First-principles data

r²SCAN predicts that Ni3Sn(010) surface (space group Pmmn) (terminated by half a plane of NiSn over 2 Ni) has an E_vac − E_F of 4.62 eV.

r²SCAN predicts that LaCuAl6(112) surface (space group P4/mmm) has an E_vac − E_F of 4.26 eV.

r²SCAN predicts that the (001) surface of SrIrSi2 (space group Cmcm) (ending in SrIrSi2 over SrIrSi2) has an E_vac − E_F of 3.66 eV.

r²SCAN gives HfCrC(0001) surface (space group P-62m) (terminated by Hf3C over Cr3C2) an E_vac − E_F of 3.73 eV.

GGA-PBEsol predicts that TiNbO4(100) surface (space group Pmma) (thickness t = 5.8 Å) has an E_vac − E_F of 4.03 eV.

r²SCAN predicts that Ba3Zr2O6(105) surface (space group I4/mmm) has an E_vac − E_F of 2.50 eV.

r²SCAN predicts that the (321) surface of Y12Ni6Pb (space group Im-3) has an E_vac − E_F of 3.24 eV.

MS-PBEl gives Ti2Pt(100) surface (space group I4/mmm) (thickness t = 7.8 Å) an E_vac − E_F of 3.59 eV.

r²SCAN predicts that CoV2S4(100) surface (space group C2/m) (terminated by S over S and V) has an E_vac − E_F of 6.15 eV.

r²SCAN gives Co3In2S2(01-12) surface (space group R-3m) (terminated by CoIn2 over S) an E_vac − E_F of 4.34 eV.

r²SCAN gives In3O4(100) surface (space group Fd-3m) an E_vac − E_F of 3.60 eV.

r²SCAN gives CuMg3O4(210) surface (space group Pm-3m) (terminated by CuMgO2 over Mg2O2) an E_vac − E_F of 4.38 eV.

HSE predicts that a (100) film of Au3SbBi2 (film thickness ca. 14 Å, Miller–Bravais indices {11-20} in the hexagonal parent, Sn substitution at the outermost Bi positions) has an E_vac − E_F of 4.24 eV.

r²SCAN predicts that OsGa3(111) surface (space group P4_2/mnm) has an E_vac − E_F of 4.36 eV.

r²SCAN predicts that the (110) surface of V7Mn6Fe2 (space group I4/mmm) has an E_vac − E_F of 4.54 eV.

r²SCAN+rVV10 predicts that LiScPt(110) surface (space group Cmcm) has an E_vac − E_F of 2.75 eV.

DFT-LDA gives ordered Hf0.5Ti0.5NbO4(100) surface (space group Cmm2) (thickness t = 10.1 Å) (remark: doubtful) an E_vac − E_F of 4.61 eV.

r²SCAN gives Pb(Sb) in a sheet of ScSbSe3 (substituted fraction x = 1/4) (remark: doubtful) an E_vac − E_F of 6.05 eV.

r²SCAN+SOC predicts that a sheet of tantalum(IV) sulfide has an E_vac − E_F of 5.13 eV.

rev-vdW-DF2 predicts that Sr2Cu6As5(101) surface (space group I4/mmm) (thickness t = 4.1 Å) has an E_vac − E_F of 3.91 eV.

r²SCAN+rVV10 predicts that germanium ditelluride(110) surface (space group Ibam) has an E_vac − E_F of 5.15 eV.

r²SCAN predicts that Hf5TaGe4(201) surface (space group P4/m) has an E_vac − E_F of 4.31 eV.

r²SCAN gives MnTc3O8(023) surface (space group C2/m) an E_vac − E_F of 5.49 eV.

r²SCAN predicts that Pd17In4Se4(110) surface (space group I4/m) has an E_vac − E_F of 4.82 eV.